Computed values

Q: What does r2SCAN give for SrIn6Ga2 (space group P4/mmm, No. 123) (remark: metallic, and in good metals electrons carry most of the heat)?
A: The ratio of bulk to shear moduli (K/G) is 5.90, the longitudinal sound velocity is 2.81 km/s, the S-wave velocity VS is 1.05 km/s, the vm is 1.19 km/s, the T_Debye is 120 K and the κ_min is 0.31 W m⁻¹ K⁻¹.